Computed values

Formula  Symmetry  Functional  Result
AgZrSc4  P4/mmm  r2SCAN meta-GGA  nearest neighbours (Sc–Ag) 2.95 Å; nearest neighbours (Sc–Zr) 3.20 Å
USrK2Te4  P2/m  r²SCAN+rVV10  nearest neighbours (U–Te) 3.04 Å; nearest neighbours (Sr–Te) 3.29 Å; nearest neighbours (K–Te) 3.43 Å
Li2CaAu2As2  R-3m  r2SCAN meta-GGA  nearest neighbours (Au–As) 2.56 Å; nearest neighbours (Li–As) 2.66 Å; nearest neighbours (Ca–As) 3.17 Å
PuPO4  P21/c  r2SCAN meta-GGA  nearest neighbours (P–O) 1.53 Å; nearest neighbours (Pu–O) 2.41 Å
Co4FeV3  Amm2  r2SCAN meta-GGA  nearest neighbours (V–Fe) 2.39 Å; nearest neighbours (V–Co) 2.40 Å; nearest neighbours (Co–Co) 2.44 Å
RbCeScCl6  C2/c  r²SCAN+U  nearest neighbours (Sc–Cl) 2.55 Å; nearest neighbours (Ce–Cl) 2.79 Å; nearest neighbours (Rb–Cl) 3.29 Å
S8O  Pca21  r²SCAN+rVV10  nearest neighbours (S–O) 1.48 Å; nearest neighbours (S–S) 2.00 Å
Al4Ir5W  P4/mmm  r2SCAN meta-GGA  nearest neighbours (Ir–Al) 2.56 Å; nearest neighbours (W–Ir) 2.78 Å
La4N2TeSe2  C2/m  r²SCAN+rVV10  nearest neighbours (La–N) 2.22 Å; nearest neighbours (La–Se) 3.19 Å; nearest neighbours (La–Te) 3.24 Å
RbRuS2O8  C2/m  r2SCAN meta-GGA  nearest neighbours (S–O) 1.45 Å; nearest neighbours (Ru–O) 2.03 Å; nearest neighbours (Rb–O) 2.97 Å
C11H8BrN3O3  P21  r²SCAN+rVV10  nearest neighbours (H–N) 1.01 Å; nearest neighbours (C–H) 1.08 Å; nearest neighbours (C–N) 1.16 Å; nearest neighbours (O–N) 1.22 Å; nearest neighbours (C–O) 1.35 Å; nearest neighbours (C–C) 1.38 Å
AuCu5  Cmmm  r2SCAN meta-GGA  nearest neighbours (Cu–Cu) 2.51 Å; nearest neighbours (Cu–Au) 2.61 Å
BiSnAs  C2/m  r²SCAN+rVV10  nearest neighbours (Sn–As) 2.69 Å; nearest neighbours (Bi–Bi) 3.02 Å
La2PSe  R-3m  r²SCAN+rVV10  nearest neighbours (La–P) 2.97 Å; nearest neighbours (La–Se) 3.10 Å
CuCe3S6  Cmc21  r2SCAN meta-GGA  nearest neighbours (Cu–S) 2.30 Å; nearest neighbours (Ce–S) 2.73 Å
GaFe6Ti  P4/mmm  r2SCAN meta-GGA  nearest neighbours (Fe–Fe) 2.51 Å; nearest neighbours (Fe–Ga) 2.51 Å; nearest neighbours (Ti–Fe) 2.51 Å
CaY2Pd  P4/mmm  r2SCAN meta-GGA  nearest neighbours (Y–Pd) 3.01 Å; nearest neighbours (Ca–Ca) 3.55 Å
CuTa4Se8  P63/mmc  r2SCAN meta-GGA  nearest neighbours (Ta–Se) 2.57 Å; nearest neighbours (Cu–Se) 2.59 Å
Pt5Y3  Cmcm  r2SCAN meta-GGA  nearest neighbours (Pt–Pt) 2.75 Å; nearest neighbours (Y–Pt) 2.76 Å
Au2Dy5Sb  I4/mcm  r2SCAN meta-GGA  nearest neighbours (Dy–Au) 2.99 Å; nearest neighbours (Dy–Sb) 3.24 Å
Hg3Tl10Cl16  I4/m  r²SCAN+rVV10  nearest neighbours (Hg–Cl) 2.37 Å; nearest neighbours (Tl–Cl) 3.01 Å
ZnAg5  Cm  r2SCAN meta-GGA  nearest neighbours (Ag–Zn) 2.78 Å; nearest neighbours (Ag–Ag) 2.83 Å
MgZn2-type Os2Zr  -  r2SCAN meta-GGA  nearest neighbours (Os–Os) 2.51 Å; nearest neighbours (Zr–Os) 3.04 Å
Sn2GeSe3  Immm  r²SCAN+rVV10  nearest neighbours (Ge–Se) 2.83 Å; nearest neighbours (Sn–Se) 2.94 Å